HoNi₂Si₂ (I4/mmm); r²SCAN; NN Ni–Si separation 2.28 Å; NN Ho–Si separation 3.03 Å